{"formula": "Cu2Sb3", "sg": "R-3c, rhombohedral", "xc": "r2SCAN", "volume of the unit cell (hexagonal axes, 30 atoms) [Å³]": 647.4}
{"formula": "Sr2Hf2Pb2Bi", "sg": "Cc, monoclinic", "xc": "PBE", "volume of the unit cell [Å³]": 861.5, "number of atoms in the cell": 28}
{"formula": "tantalum pentoxide", "sg": "Pmmn, orthorhombic", "xc": "PET-OMAD-S (machine-learned potential)", "remark": "doubtful", "volume of the unit cell [Å³]": 192.9, "number of atoms in the cell": 14}
{"formula": "K2Mo3Se18", "sg": "P2_1, monoclinic", "xc": "r2SCAN", "volume of the unit cell (46 atoms) [Å³]": 1295}
{"formula": "LiNbO3-type magnesium titanate", "sg": "R3c, rhombohedral", "xc": "HSE06", "volume of the unit cell (hexagonal axes) [Å³]": 303.7, "number of formula units Z": 6}
{"formula": "P-phase sodium niobate", "sg": "Pbcm, orthorhombic", "xc": "LAK", "volume of the unit cell [Å³]": 481.6, "number of formula units Z": 8}
{"formula": "Heusler Ru2TiSn", "sg": "Fm-3m, cubic", "xc": "PET-OMat (a learned potential that was trained on PBE), at its own relaxed structure and not DFT's", "volume of the unit cell [Å³]": 249.3, "number of atoms in the cell": 16, "volume per atom [Å³]": 15.58}
{"formula": "CaY2V2Si3O12", "sg": "I41/acd", "xc": "r2SCAN", "volume of the unit cell (160 atoms) [Å³]": 1790}
{"formula": "gamma-lithium aluminate", "xc": "PET-OMat-S (machine-learned potential)", "volume of the unit cell (Z = 4) [Å³]": 171.6}
{"formula": "MgCd3S4", "sg": "P-43m, cubic", "xc": "r2SCAN", "volume of the unit cell [Å³]": 197.4, "number of formula units Z": 1}
{"formula": "K2Sc6Te9", "sg": "P-31m, trigonal", "xc": "r2SCAN+rVV10", "volume of the unit cell [Å³]": 526.3, "number of formula units Z": 1}
{"formula": "Si7Ge", "sg": "I-42m, tetragonal", "xc": "PBEsol", "volume of the unit cell [Å³]": 325.7, "number of formula units Z": 2}
{"formula": "CuIn2AsSe2", "sg": "I-4m2, tetragonal", "xc": "HSE06", "volume of the unit cell (12 atoms) [Å³]": 312.6}
{"formula": "anti-CdCl2-type diyttrium carbide", "xc": "r2SCAN", "volume of the unit cell (hexagonal axes, 9 atoms) [Å³]": 208.6}
{"formula": "tetragonal Bi2Pd", "xc": "rev-vdW-DF2", "volume of the unit cell [Å³]": 148.8, "number of atoms in the cell": 6, "volume per atom [Å³]": 24.81}
{"formula": "LaPaC2", "sg": "R-3m, rhombohedral", "xc": "r2SCAN+rVV10", "volume of the unit cell (hexagonal axes) [Å³]": 217.7, "number of atoms in the cell": 12}
{"formula": "AlB2-type VB2", "sg": "P6/mmm", "xc": "LDA", "volume of the unit cell [Å³]": 22.42, "number of formula units Z": 1, "volume per atom [Å³]": 7.474}
{"formula": "SrCaGe3", "sg": "Pnma, orthorhombic", "xc": "PBEsol", "volume of the unit cell [Å³]": 476.0, "number of formula units Z": 4}
{"formula": "orthorhombic PtSi", "sg": "Pnma", "xc": "LDA", "volume of the unit cell (Z = 4) [Å³]": 117.9}
{"formula": "silver gallium telluride", "sg": "I4/mcm, tetragonal", "xc": "r2SCAN", "volume of the unit cell [Å³]": 427.7, "number of formula units Z": 4}
{"formula": "Y3PdAl5", "sg": "P-62m", "xc": "r2SCAN", "volume of the unit cell (9 atoms) [Å³]": 185.5}
{"formula": "LiCrMo2O8", "sg": "P-1, triclinic", "xc": "r2SCAN+U", "volume of the unit cell [Å³]": 312.0, "number of formula units Z": 2, "volume per atom [Å³]": 13.00}
{"formula": "thallium pertechnetate", "sg": "I4_1/a, tetragonal", "xc": "LDA", "volume of the unit cell (Z = 4) [Å³]": 375.9}
{"formula": "B33 ZrNi", "sg": "Cmcm, orthorhombic", "xc": "PBE", "volume of the unit cell [Å³]": 134.4, "number of formula units Z": 4, "volume per atom [Å³]": 16.80}
{"formula": "Sc2BiS", "sg": "R-3m", "xc": "r2SCAN", "volume of the unit cell (hexagonal axes, 12 atoms) [Å³]": 263.3}
{"formula": "Ti7S8", "sg": "Amm2", "xc": "PBEsol", "volume of the unit cell (Z = 2) [Å³]": 444.0}
{"formula": "HfTiGe", "sg": "P4/nmm, tetragonal", "xc": "PBEsol", "volume of the unit cell [Å³]": 103.3, "number of atoms in the cell": 6, "volume per atom [Å³]": 17.21}
{"formula": "Zr15TiO32", "sg": "P1, triclinic", "xc": "r2SCAN", "volume of the unit cell [Å³]": 561.1, "number of formula units Z": 1}
{"formula": "Fe3C-type Pd3Si", "xc": "optB88-vdW", "volume of the unit cell (Z = 4) [Å³]": 238.1}
{"formula": "La2MnO2Se2", "sg": "Cmc2_1, orthorhombic", "xc": "r2SCAN", "volume of the unit cell (Z = 8) [Å³]": 1164}
{"formula": "SrCa", "sg": "Fd-3m, cubic", "xc": "r2SCAN", "volume of the unit cell [Å³]": 785.8, "number of atoms in the cell": 16}
{"formula": "Ca3AlN3", "sg": "P2_1/c, monoclinic", "xc": "r2SCAN", "volume of the unit cell (28 atoms) [Å³]": 407.1}